Calculations on δ-NbNi3 with BEEF-vdW yield a unit cell volume of 100.6 Å³ and a number of atoms in the cell of 8.